First-principles data

compound; symmetry; case; theory; remark; result
monoclinic Ca2PtGaO6; P2_1/c; at 600 K; r²SCAN; "metallic, and in good metals electrons carry most of the heat; the lattice part leaves out scattering by electrons, so may be too high"; "lattice heat conductivity 3.2 W/m-K; lattice thermal conductivity κl in the absence of isotopic disorder 3.2 W/m-K; polycrystalline lattice thermal conductivity (100 nm grain size) 2.7 W/m-K; thermal diffusivity α (lattice only) 0.93 mm²/s; volumetric specific heat at constant volume 3.46 MJ/(m³ K); anharmonic linewidth/frequency (heat-capacity-weighted, %) 4.6"
tetragonal ordered Mg0.9375Zn0.0625O; P4/mmm; at 300 K; r²SCAN; -; "κ_lat (a axis) 24 W/m-K; κL,b 24 W/m-K; lattice thermal conductivity along the c axis 29 W/m-K"
NiInF6; P-1; at 600 K; r²SCAN+U; -; "lattice heat conductivity 2.6 W/m-K; lattice thermal conductivity κl in the absence of isotopic disorder 2.6 W/m-K; polycrystalline lattice thermal conductivity (100 nm grain size) 2.3 W/m-K; thermal diffusivity α (lattice only) 0.83 mm²/s; volumetric specific heat at constant volume 3.18 MJ/(m³ K); anharmonic linewidth/frequency (heat-capacity-weighted, %) 7.3"
olivine-type Ca2SiSe4; -; at 300 K; r²SCAN+rVV10; -; "κ_lat (a axis) 1.6 W/m-K; κL,b 2.4 W/m-K; lattice thermal conductivity along the c axis 3.1 W/m-K"
trigonal SrNiCoF6; P-31c; at 300 K; r²SCAN+U; -; "lattice heat conductivity 3.8 W/m-K; lattice thermal conductivity κl in the absence of isotopic disorder 3.8 W/m-K; polycrystalline lattice thermal conductivity (100 nm grain size) 3.0 W/m-K; thermal diffusivity α (lattice only) 1.5 mm²/s; volumetric specific heat at constant volume 2.55 MJ/(m³ K); anharmonic linewidth/frequency (heat-capacity-weighted, %) 2.9"
triclinic CaSi2B2O8; P-1; at 300 K; r²SCAN; -; "κ_lat (a axis) 4.5 W/m-K; κL,b 4.1 W/m-K; lattice thermal conductivity along the c axis 3.9 W/m-K"
orthorhombic Y3MnO6; Cmc2_1; at 300 K; r²SCAN+U; -; "lattice heat conductivity 3.3 W/m-K; lattice thermal conductivity κl in the absence of isotopic disorder 3.3 W/m-K; polycrystalline lattice thermal conductivity (100 nm grain size) 2.4 W/m-K; thermal diffusivity α (lattice only) 1.3 mm²/s; volumetric specific heat at constant volume 2.55 MJ/(m³ K); anharmonic linewidth/frequency (heat-capacity-weighted, %) 3.3"
rhombohedral SrTi(BO3)2; R-3; at 300 K; r²SCAN; -; "lattice heat conductivity 5.5 W/m-K; lattice thermal conductivity κl in the absence of isotopic disorder 5.5 W/m-K; polycrystalline lattice thermal conductivity (100 nm grain size) 4.1 W/m-K; thermal diffusivity α (lattice only) 2.3 mm²/s; volumetric specific heat at constant volume 2.36 MJ/(m³ K); anharmonic linewidth/frequency (heat-capacity-weighted, %) 2.3"
TiMnCoSn; F-43m; at 300 K; r²SCAN; -; "lattice heat conductivity 3.3 W/m-K; lattice thermal conductivity κl in the absence of isotopic disorder 3.3 W/m-K; polycrystalline lattice thermal conductivity (100 nm grain size) 2.5 W/m-K; thermal diffusivity α (lattice only) 1.3 mm²/s; volumetric specific heat at constant volume 2.59 MJ/(m³ K); anharmonic linewidth/frequency (heat-capacity-weighted, %) 2.8"
orthorhombic VRhAs; Pnma; at 600 K; r²SCAN; -; "κ_lat (a axis) 3.6 W/m-K; κL,b 4.0 W/m-K; lattice thermal conductivity along the c axis 3.8 W/m-K"
orthorhombic Y2WO6; P2_12_12_1; at 600 K; r²SCAN; -; "κ_lat (a axis) 2.1 W/m-K; κL,b 2.0 W/m-K; lattice thermal conductivity along the c axis 2.0 W/m-K"
tetragonal NiAs2O4; P4_2/mbc; at 300 K; r²SCAN+U; -; "lattice heat conductivity 6.9 W/m-K; lattice thermal conductivity κl in the absence of isotopic disorder 7.0 W/m-K; polycrystalline lattice thermal conductivity (100 nm grain size) 4.3 W/m-K; thermal diffusivity α (lattice only) 3.0 mm²/s; volumetric specific heat at constant volume 2.33 MJ/(m³ K); anharmonic linewidth/frequency (heat-capacity-weighted, %) 1.5"
orthorhombic YbCl2; Pbca; at 300 K; r²SCAN; -; "κ_lat (a axis) 1.6 W/m-K; κL,b 1.1 W/m-K; lattice thermal conductivity along the c axis 1.5 W/m-K"
pseudo-hollandite RbCr5Se8; -; at 300 K; r²SCAN; -; "κ_lat (a axis) 1.9 W/m-K; κL,b 4.0 W/m-K; lattice thermal conductivity along the c axis 1.4 W/m-K"
cubic SrCaAuAs; F-43m; at 300 K; r²SCAN+rVV10; -; "lattice heat conductivity 1.1 W/m-K; lattice thermal conductivity κl in the absence of isotopic disorder 1.1 W/m-K; polycrystalline lattice thermal conductivity (100 nm grain size) 0.90 W/m-K; thermal diffusivity α (lattice only) 0.69 mm²/s; volumetric specific heat at constant volume 1.61 MJ/(m³ K); anharmonic linewidth/frequency (heat-capacity-weighted, %) 6.2"
tetragonal NaFeAs; P4/nmm; at 300 K; r²SCAN; -; "lattice heat conductivity 5.1 W/m-K; lattice thermal conductivity κl in the absence of isotopic disorder 5.1 W/m-K; polycrystalline lattice thermal conductivity (100 nm grain size) 3.7 W/m-K; thermal diffusivity α (lattice only) 2.4 mm²/s; volumetric specific heat at constant volume 2.07 MJ/(m³ K); anharmonic linewidth/frequency (heat-capacity-weighted, %) 1.1"
ZnRu2O6; P321; at 300 K; r²SCAN; -; "lattice heat conductivity 11 W/m-K; lattice thermal conductivity κl in the absence of isotopic disorder 11 W/m-K; polycrystalline lattice thermal conductivity (100 nm grain size) 5.7 W/m-K; thermal diffusivity α (lattice only) 3.5 mm²/s; volumetric specific heat at constant volume 3.07 MJ/(m³ K); anharmonic linewidth/frequency (heat-capacity-weighted, %) 1.6"
orthorhombic NaCdSb; Pnma; at 300 K; r²SCAN+rVV10; -; "κ_lat (a axis) 0.73 W/m-K; κL,b 1.1 W/m-K; lattice thermal conductivity along the c axis 1.3 W/m-K"
monoclinic Ca5N2S2; C2/m; at 600 K; r²SCAN; -; "lattice heat conductivity 2.2 W/m-K; lattice thermal conductivity κl in the absence of isotopic disorder 2.2 W/m-K; polycrystalline lattice thermal conductivity (100 nm grain size) 1.8 W/m-K; thermal diffusivity α (lattice only) 1.1 mm²/s; volumetric specific heat at constant volume 1.94 MJ/(m³ K); anharmonic linewidth/frequency (heat-capacity-weighted, %) 7.6"
rhombohedral Sr2CuO2Br; R-3m; at 300 K; r²SCAN; -; "κ_lat (a axis) 5.5 W/m-K; κL,b 5.5 W/m-K; lattice thermal conductivity along the c axis 4.8 W/m-K"
monoclinic Cs3BP2; C2/c; at 300 K; r²SCAN+rVV10; -; "lattice heat conductivity 0.52 W/m-K; lattice thermal conductivity κl in the absence of isotopic disorder 0.53 W/m-K; polycrystalline lattice thermal conductivity (100 nm grain size) 0.42 W/m-K; thermal diffusivity α (lattice only) 0.51 mm²/s; volumetric specific heat at constant volume 1.03 MJ/(m³ K)"
SrNi2TeO6; R3; at 600 K; r²SCAN+U; -; "κ_lat (a axis) 2.5 W/m-K; κL,b 2.5 W/m-K; lattice thermal conductivity along the c axis 2.4 W/m-K"
SrMgNi(PO4)2; P-1; at 600 K; r²SCAN+U; -; "κ_lat (a axis) 1.9 W/m-K; κL,b 1.6 W/m-K; lattice thermal conductivity along the c axis 1.5 W/m-K"
YbAlO3; Pnma; at 600 K; r²SCAN; -; "κ_lat (a axis) 4.6 W/m-K; κL,b 5.4 W/m-K; lattice thermal conductivity along the c axis 5.1 W/m-K"
Mn(PO4)F; P-1; at 600 K; r²SCAN+U; -; "κ_lat (a axis) 5.5 W/m-K; κL,b 6.0 W/m-K; lattice thermal conductivity along the c axis 6.7 W/m-K"
monoclinic Zn2TeO5; C2/c; at 300 K; r²SCAN; -; "lattice heat conductivity 3.4 W/m-K; lattice thermal conductivity κl in the absence of isotopic disorder 3.4 W/m-K; polycrystalline lattice thermal conductivity (100 nm grain size) 2.7 W/m-K; thermal diffusivity α (lattice only) 1.2 mm²/s; volumetric specific heat at constant volume 2.83 MJ/(m³ K); anharmonic linewidth/frequency (heat-capacity-weighted, %) 3.0"
rhombohedral BaBi3Fe3TiO12; R3; at 300 K; r²SCAN+U; -; "κ_lat (a axis) 1.8 W/m-K; κL,b 1.8 W/m-K; lattice thermal conductivity along the c axis 2.0 W/m-K"
MnP-type PtGe; Pnma; at 600 K; r²SCAN; "metallic, and in good metals electrons carry most of the heat; by r2SCAN, their part is 33 W/(m K) at 300 K; the lattice part leaves out scattering by electrons, so may be too high"; "lattice heat conductivity 1.2 W/m-K; lattice thermal conductivity κl in the absence of isotopic disorder 1.2 W/m-K; polycrystalline lattice thermal conductivity (100 nm grain size) 1.0 W/m-K; thermal diffusivity α (lattice only) 0.47 mm²/s; volumetric specific heat at constant volume 2.49 MJ/(m³ K); anharmonic linewidth/frequency (heat-capacity-weighted, %) 6.4"
nickelphosphide (Ni3P); -; at 300 K; r²SCAN; "metallic, and in good metals electrons carry most of the heat; the lattice part leaves out scattering by electrons, so may be too high"; "κ_lat (a axis) 2.9 W/m-K; κL,b 2.9 W/m-K; lattice thermal conductivity along the c axis 2.9 W/m-K"
monoclinic LaTaO4; C2/c; at 300 K; r²SCAN; -; "κ_lat (a axis) 3.9 W/m-K; κL,b 3.1 W/m-K; lattice thermal conductivity along the c axis 4.2 W/m-K"
orthorhombic GaTaO4; Cmmm; at 300 K; r²SCAN; -; "κ_lat (a axis) 14 W/m-K; κL,b 6.9 W/m-K; lattice thermal conductivity along the c axis 23 W/m-K"
Ga2GeS; I-42d; at 600 K; r²SCAN; -; "κ_lat (a axis) 4.3 W/m-K; κL,b 4.3 W/m-K; lattice thermal conductivity along the c axis 4.3 W/m-K"